Within SevenNet-0 (machine-learned potential), chalcopyrite CdGeP2 in I-42d is found to have a cell volume V (Z = 4) of 371.1 Å³ and a volume per atom of 23.19 Å³.
Within r2SCAN+SOC, monoclinic In₃GaP₃Sb in Pm is found to have a volume of the conventional unit cell of 212.0 Å³ and a number of atoms in the cell of 8.
monoclinic CoNiSi₄ in C2/m was studied in PET-MAD-S 1.6 (machine-learned potential), where its cell volume V (Z = 4) equals 303.5 Å³.
diamond cubic elemental silicon was studied in DFT (PBEsol), where its volume of the conventional unit cell equals 162.1 Å³, its number of atoms in the cell equals 8 and its volume per atom equals 20.26 Å³.
Within PET-MAD-S 1.6 (machine-learned potential), orthorhombic GeSiO₄ in Cmmm is found to have a unit cell volume of 102.5 Å³ and a number of formula units Z of 2.
Within MACE-MPA-0 (machine-learned potential), MgZnSSe in P3m1 is found to have a cell volume of 94.15 Å³, a number of formula units Z of 1 and a volume per atom of 23.54 Å³.
tetragonal dihafnium silicide in I4/mcm was studied in r2SCAN meta-GGA, where its cell volume V equals 222.4 Å³, its number of atoms in the cell equals 12 and its volume per atom equals 18.53 Å³.
Within r2SCAN+rVV10, hexagonal aluminium monosulfide in P6₃/mmc is found to have a unit cell volume of 174.8 Å³ and a number of atoms in the cell of 8.
Within r2SCAN meta-GGA, cubic Fr₂KAmF₆ in Fm-3m is found to have a unit-cell volume (40 atoms) of 906.4 Å³ and a volume per atom of 22.66 Å³.
Within r2SCAN meta-GGA, AgLi8 in I4/mmm (remark: doubtful) is found to have a unit cell volume of 328.3 Å³, a number of atoms in the cell of 18 and a volume per atom of 18.24 Å³.
trigonal MoSeTe in P3m1 was studied in PET-OMat-S+D3(BJ) (machine-learned potential), where its unit-cell volume (12 atoms) equals 262.8 Å³.
tetragonal LiAlZr₂O₆ in P4/mmm was studied in r2SCAN meta-GGA, where its cell volume V equals 131.9 Å³, its number of formula units Z equals 1 and its volume per atom equals 13.19 Å³.
rhombohedral Ga₃Al₅PAs₇ in R3m was studied in DFT (PBEsol), where its cell volume (hexagonal axes) equals 1080 Å³, its number of formula units Z equals 3 and its volume per atom equals 22.51 Å³.
monoclinic Al₄As₃Sb in Cm was studied in r2SCAN meta-GGA, where its unit cell volume (32 atoms) equals 781.9 Å³ and its volume per atom equals 24.43 Å³.
Within r2SCAN meta-GGA, tetragonal Ir₂VGa in P4/mmm is found to have a volume of the conventional unit cell of 55.16 Å³ and a number of formula units Z of 1.
BaCaAu2 in Pmmn was studied in r2SCAN meta-GGA, where its unit-cell volume equals 236.8 Å³ and its number of formula units Z equals 2.
orthorhombic TiBeB in Imma was studied in r2SCAN+rVV10, where its cell volume V (Z = 4) equals 117.4 Å³.
Within DFT (PBEsol), orthorhombic Ca₂In in Pnma is found to have a unit-cell volume (Z = 4) of 371.0 Å³.
triclinic Hg₂MoO₄·H₂O in P1 was studied in r2SCAN meta-GGA, where its volume of the conventional unit cell equals 172.0 Å³, its number of formula units Z equals 1 and its volume per atom equals 17.20 Å³.
orthorhombic Ga₃AsN₂ in Cmc2₁ was studied in DFT (PBEsol), where its unit cell volume equals 343.6 Å³ and its number of formula units Z equals 4.
BaSr2RhO6 in P21/c was studied in r2SCAN meta-GGA, where its cell volume (Z = 2) equals 310.4 Å³.
Within r2SCAN meta-GGA, orthorhombic Hf₃Rh in Cmcm is found to have a conventional cell volume (Z = 4) of 317.1 Å³ and a volume per atom of 19.82 Å³.
monoclinic TlAc₄I₅ in C2/m was studied in r2SCAN+rVV10, where its conventional cell volume equals 874.4 Å³, its number of atoms in the cell equals 20 and its volume per atom equals 43.72 Å³.
monoclinic CuTiMoO₆ in C2 was studied in r2SCAN meta-GGA, where its volume of the conventional unit cell equals 403.2 Å³ and its number of formula units Z equals 4.